First-principles data

Y2Zr3Pt6Sb6 in Cm by r²SCAN -> density 9.80 g/cm³, energy above competing phases 16 meV/atom, cohesive energy 5.51 eV/atom
Sb28Te72 glass (at.%) by r2SCAN+rVV10 (remark: a learned potential made the glass) -> density 5.867 g/cm³, Young's modulus 19.842 GPa, mean coordination 2.640, mean bond length 2.901 Å, formation energy 0.033 eV/atom
ZrAuAl in No. 62 by r²SCAN -> density 9.44 g/cm³, energy above competing phases 12 meV/atom, cohesive energy 4.92 eV/atom, states at Fermi level 0.44 per eV per atom
alpha-Bi2O3 by r²SCAN -> density 9.27 g/cm³, energy above competing phases -44 meV/atom, cohesive energy 3.90 eV/atom; vs observed: density = 9.39 g/cm³ (α), cohesive energy = 1735.6 kJ/mol (298 K, enthalpy of atomisation at 298.15 K)
delafossite AgFeO2 in No. 166 by r2SCAN+U -> density 6.51 g/cm³; vs observed: density = 6.39 g/cm³ (delafossite, single crystal, Berman balance in toluene)
CaZnGa in Imm2 by r²SCAN -> density 4.70 g/cm³, energy above competing phases -12 meV/atom, cohesive energy 2.62 eV/atom, states at Fermi level 0.32 per eV per atom
(La2O3)0.388(Al2O3)0.336(HfO2)0.276 glass by r2SCAN+rVV10 (remark: a learned potential made the glass) -> density 5.80 g/cm³
Rh5Pt2 in No. 139 by r²SCAN -> density 15.14 g/cm³, energy above competing phases 13 meV/atom, cohesive energy 5.50 eV/atom, states at Fermi level 1.40 per eV per atom